{"compound": "tetragonal dimanganese antimonide", "space_group": "P4/nmm", "method": "rSCAN", "unit-cell volume (Z = 2) [Å³]": 112.1, "volume per atom [Å³]": 18.69}
{"compound": "cubic BiAuCa", "method": "GGA-PBEsol", "unit-cell volume (Z = 4) [Å³]": 321.4}
{"compound": "Cd2SeTe", "space_group": "R-3m", "method": "GGA-PBEsol", "remark": "doubtful", "unit-cell volume (hexagonal axes) [Å³]": 293.6, "number of formula units Z": 3}
{"compound": "ThCaBr6", "space_group": "C2/m", "method": "HSE06+D3(BJ)", "unit-cell volume [Å³]": 547.8, "number of formula units Z": 2}
{"compound": "double perovskite AgTlCs2Br6", "method": "LDA", "unit-cell volume [Å³]": 1267, "number of atoms in the cell": 40}
{"compound": "MnZr3Hf3Sb2", "space_group": "P-62m", "method": "r²SCAN", "unit-cell volume [Å³]": 192.5, "number of formula units Z": 1}
{"compound": "Hf4Ge5Se5", "space_group": "I4/mmm", "method": "r2SCAN+rVV10", "unit-cell volume (28 atoms) [Å³]": 542.9, "volume per atom [Å³]": 19.39}
{"compound": "A15 V3Ir", "space_group": "Pm-3n", "method": "GGA-PBE", "unit-cell volume (8 atoms) [Å³]": 109.3}
{"compound": "η-Ti3N2", "method": "GGA-PBEsol", "unit-cell volume (hexagonal axes, 15 atoms) [Å³]": 164.0, "volume per atom [Å³]": 10.93}
{"compound": "Ti3Hf2Ge4", "space_group": "P21/c", "method": "r²SCAN", "unit-cell volume [Å³]": 301.9, "number of formula units Z": 2}
{"compound": "NbNi4Al", "space_group": "F-43m", "method": "PET-OMat-S (machine-learned potential)", "unit-cell volume [Å³]": 298.8, "number of atoms in the cell": 24}
{"compound": "WC-type zirconium monotelluride", "method": "r²SCAN", "unit-cell volume [Å³]": 48.52, "number of atoms in the cell": 2}
{"compound": "OsIrSbTeSeS", "space_group": "Pc", "method": "r2SCAN+rVV10", "unit-cell volume (12 atoms) [Å³]": 230.0}
{"compound": "WCaSe4", "space_group": "I41/a", "method": "r²SCAN", "unit-cell volume (24 atoms) [Å³]": 676.2, "volume per atom [Å³]": 28.18}
{"compound": "indium monobromide (InBr)", "space_group": "P-3m1", "method": "r2SCAN+rVV10", "unit-cell volume (Z = 2) [Å³]": 131.4, "volume per atom [Å³]": 32.86}
{"compound": "SnCd4SiO8", "space_group": "I-4", "method": "RPBE", "unit-cell volume (28 atoms) [Å³]": 453.7, "volume per atom [Å³]": 16.20}
{"compound": "CaZn2P2", "space_group": "C2/m", "method": "r²SCAN", "unit-cell volume (10 atoms) [Å³]": 190.0}
{"compound": "AuNiGe2", "space_group": "Pmn21", "method": "GGA-PBE", "remark": "doubtful", "unit-cell volume (Z = 2) [Å³]": 138.2}
{"compound": "Mg2SrCO", "space_group": "P3m1", "method": "GGA-PBEsol", "unit-cell volume [Å³]": 77.39, "number of formula units Z": 1, "volume per atom [Å³]": 15.48}
{"compound": "Zn2V2Se3S3", "space_group": "Pm", "method": "r²SCAN", "unit-cell volume [Å³]": 206.0, "number of formula units Z": 1, "volume per atom [Å³]": 20.60}
{"compound": "MgSnO3", "space_group": "Imma", "method": "GGA-PBEsol", "unit-cell volume [Å³]": 228.4, "number of atoms in the cell": 20, "volume per atom [Å³]": 11.42}
{"compound": "AlGa2PAs2", "space_group": "Imm2", "method": "GFN1-xTB (tight binding)", "unit-cell volume (12 atoms) [Å³]": 272.8}
{"compound": "CuAu-ordered GaInP2", "method": "r²SCAN", "unit-cell volume [Å³]": 91.49, "number of formula units Z": 1}
{"compound": "Zn4CsP3", "space_group": "P4/mmm", "method": "r²SCAN", "unit-cell volume (8 atoms) [Å³]": 171.4}